First-principles data

Hg4SSe2Te (#38) was studied in r²SCAN, where its unit-cell volume equals 481.5 Å³, its number of formula units Z equals 2 and its volume per atom equals 30.09 Å³.